Calculations on trigonal CaAu2Se2 (calcium gold selenide) (space group P-3m1) with r²SCAN+SOC yield a conventional cell volume (Z = 1) of 122.2 Å³ and a volume per atom of 24.45 Å³.

Calculations on TiTe5 (space group Cmcm) with r²SCAN+D4 yield a unit cell volume of 776.2 Å³ and a number of formula units Z of 4.

With r²SCAN+U, we obtain for monoclinic Ti3O2 (titanium oxide) (space group C2/m) a unit cell volume of 234.2 Å³ and a number of atoms in the cell of 20.

Calculations on hexagonal Zn2Sn3O8 (zinc tin oxide) (space group P6_3mc) with rigid-ion Morse (force field) yield a volume of the conventional unit cell of 313.2 Å³ and a number of formula units Z of 2.

With EAM (force field), we obtain for rhombohedral intermetallic PtFeNi2 (space group R3m) a unit cell volume (hexagonal axes) of 142.5 Å³ and a number of formula units Z of 3.

Calculations on tetragonal intermetallic Mg2Rh (space group I4/mmm) with SevenNet-l3i5 (machine-learned potential) yield a volume of the unit cell (6 atoms) of 102.5 Å³.

Calculations on CdSCl (space group P21/m) with PBE+D3(BJ) yield a unit-cell volume of 133.9 Å³ and a number of atoms in the cell of 6.

Calculations on monoclinic Sc3CNHCl (space group P2/m) with r²SCAN+rVV10 yield a volume of the unit cell (Z = 4) of 373.2 Å³.

Calculations on trigonal intermetallic RuCo6Ag3 (space group P3m1) with r²SCAN yield a cell volume (Z = 1) of 131.3 Å³ and a volume per atom of 13.13 Å³.

Calculations on orthorhombic GaAsO4 (space group C222_1) with r²SCAN yield a volume of the unit cell of 355.7 Å³ and a number of formula units Z of 4.

Calculations on tetragonal intermetallic CaLa4Zn5 (space group P4/mmm) with r²SCAN yield a conventional cell volume (Z = 1) of 261.5 Å³.

Calculations on monoclinic intermetallic CuFe3PtNi (space group Pm) with GGA-PBEsol yield a conventional cell volume of 71.54 Å³, a number of formula units Z of 1 and a volume per atom of 11.92 Å³.

Calculations on orthorhombic intermetallic Cd4Al (space group Immm) with GGA-PBEsol yield a volume of the unit cell of 202.8 Å³ and a number of atoms in the cell of 10.

With MACE-MPA-0 (machine-learned potential), we obtain for hexagonal CaInAs (calcium indium arsenide) (space group P6_3/mmc) a conventional cell volume (6 atoms) of 155.2 Å³.

Calculations on rhombohedral CoCdO3 (cobalt cadmium oxide) (space group R-3) with GGA-PBE yield a volume of the conventional unit cell (hexagonal axes, 30 atoms) of 338.9 Å³.

Calculations on tetragonal Zn2SiTe4 (space group I-42m) with LAK yield a volume of the unit cell (Z = 2) of 451.0 Å³.

With GGA-PBE, we obtain for rhombohedral AlBAsSb (space group R3m) a unit cell volume (hexagonal axes) of 254.2 Å³, a number of formula units Z of 3 and a volume per atom of 21.18 Å³.

With r²SCAN+rVV10, we obtain for rhombohedral Bi3InTe6 (bismuth indium telluride) (space group R3m) a conventional cell volume (hexagonal axes, 30 atoms) of 1021 Å³ and a volume per atom of 34.04 Å³.

Calculations on orthorhombic GdHO (space group Pnma) with GGA-PBE yield a conventional cell volume (12 atoms) of 159.6 Å³.

With DFT-LDA, we obtain for rhombohedral intermetallic AlNi (space group R-3m) a unit cell volume (hexagonal axes) of 70.89 Å³, a number of formula units Z of 3 and a volume per atom of 11.81 Å³.

Calculations on ScRhPb (space group Pnma) with MACE-MPA-0 (machine-learned potential) yield a unit cell volume of 250.9 Å³, a number of formula units Z of 4 and a volume per atom of 20.91 Å³.

With GGA-PBE, we obtain for orthorhombic MgSiN2 a unit-cell volume (Z = 4) of 173.3 Å³.

Calculations on orthorhombic SnF4 (tin fluoride) (space group Ccce) with r²SCAN+rVV10 yield a unit cell volume of 232.0 Å³, a number of formula units Z of 4 and a volume per atom of 11.60 Å³.

With r²SCAN+D4, we obtain for orthorhombic As2O3 (space group Fdd2) a cell volume V of 660.4 Å³ and a number of atoms in the cell of 40.